First-principles data

We ran r²SCAN on CaS4Tm2 [Pnma, No. 62] and found that its mean LO phonon frequency ωLO is 39 meV.
We ran r2SCAN+rVV10 and r2SCAN on BaGa2Se4 [I422, No. 97] and found that its mean LO phonon frequency ωLO is 22 meV.
We ran r²SCAN on CuErO8W2 [P-1, No. 2] and found that its mean LO phonon frequency ωLO is 48 meV.
When Cu2O11Ta4 [C2/c, No. 15] is calculated with r²SCAN, the mean LO phonon frequency ωLO is 61 meV.
When LiScF4 [I41/a] is calculated with r²SCAN, the mean LO phonon frequency ωLO is 66 meV.
When MgZnTe2 [R3m] is calculated with r2SCAN+rVV10 and r2SCAN, the mean LO phonon frequency ωLO is 29 meV.
We ran r2SCAN+rVV10 and r2SCAN on MgZnSe2 [Pmc21] and found that its mean LO phonon frequency ωLO is 36 meV.
When TlLuS2 [R-3m] is calculated with r²SCAN, the mean LO phonon frequency ωLO is 27 meV.